rev-vdW-DF2 predicts that strontium peroxide (C2/c, monoclinic) has a unit cell volume (12 atoms) of 176.4 Å³. Stillinger-Weber (force field) predicts that Cd5STe4 (R3m, rhombohedral) has a cell volume (hexagonal axes) of 959.9 Å³ and a number of formula units Z of 3. HSE06+D3 gives Li2SeI6 (R-3) a conventional cell volume (hexagonal axes) of 908.8 Å³, a number of atoms in the cell of 27 and a volume per atom of 33.66 Å³. HSE06 hybrid DFT predicts that YCuMgSeS2 (Cmcm, orthorhombic) has a unit cell volume (24 atoms) of 469.4 Å³ and a volume per atom of 19.56 Å³. DFT (PBEsol) gives CdMg3Se4 (Pmm2) a unit cell volume of 213.3 Å³, a number of formula units Z of 1 and a volume per atom of 26.67 Å³. r2SCAN meta-GGA gives Zr6NO2 (Pnnm, orthorhombic) a volume of the conventional unit cell (Z = 2) of 288.2 Å³. SevenNet-0 (machine-learned potential) predicts that PrMnSi (P4/nmm, tetragonal) (remark: doubtful: it relaxed to a cell whose proportions differ from the given one's by over 8%) has a volume of the conventional unit cell (Z = 2) of 122.8 Å³. r2SCAN meta-GGA predicts that LaYAl2O6 (R32, rhombohedral) has a volume of the conventional unit cell (hexagonal axes) of 316.2 Å³ and a number of formula units Z of 3. r2SCAN+D3(BJ) predicts that NiNb2S4Se2 (C2/m, monoclinic) has a cell volume V (Z = 2) of 353.2 Å³. r2SCAN-L gives AgInSb (Ima2, orthorhombic) a unit cell volume of 290.3 Å³ and a number of atoms in the cell of 12. PET-OMat-S (machine-learned potential) gives V4WRu (P4/mmm) a volume of the unit cell of 83.05 Å³, a number of atoms in the cell of 6 and a volume per atom of 13.84 Å³. SCAN predicts that cubic boron arsenide has a unit cell volume (8 atoms) of 109.1 Å³. DFT (PBE) predicts that CuCo3 (P4/mmm) has a conventional cell volume of 45.05 Å³ and a number of formula units Z of 1. HSE06+D3 predicts that BTe (C2/m, monoclinic) has a cell volume (24 atoms) of 473.0 Å³ and a volume per atom of 19.71 Å³. HSE06 hybrid DFT predicts that YRuZn4 (F-43m) has a cell volume (Z = 4) of 376.4 Å³. GFN1-xTB (tight binding) gives GaAl6P7 (R3m, rhombohedral) a volume of the unit cell (hexagonal axes, 42 atoms) of 906.6 Å³.